DFT results

trigonal Cs3Ca2CdBr9 (space group P-3m1)
functional: r²SCAN+rVV10
hole mass (in the ab plane): 1.8 m_e
hole mass (along c): 1.8 m_e

LaTiOsO6 (space group P312)
functional: r²SCAN
hole mass (in the ab plane): 13 m_e
hole mass (along c): 23 m_e

FrMn4O8 (space group C2/m)
functional: r²SCAN+U
hole mass (along b): 0.98 m_e
hole mass (along a): 1.1 m_e
hole mass (normal to the ab plane): 14 m_e

monoclinic C5H10N2O6 (space group P21)
functional: r²SCAN+rVV10
hole mass (along b): 5.0 m_e
hole mass (along a): 12 m_e

monoclinic NiV(PO4)2 (space group P21/m)
functional: r²SCAN+U
hole mass (along b): 2.9 m_e

monoclinic Cu(NH3)2Br (space group C2/c)
functional: r²SCAN+rVV10
hole mass (along c): 0.46 m_e
hole mass (normal to the bc plane): 2.5 m_e

Bi2GeS4 (space group R-3m)
functional: r²SCAN+rVV10
hole mass (in the ab plane): 0.63 m_e
hole mass (along c): 0.40 m_e

rhombohedral Cs2VW3O12 (space group R-3m)
functional: r²SCAN+U
hole mass (in the ab plane): 4.0 m_e
hole mass (along c): 3.0 m_e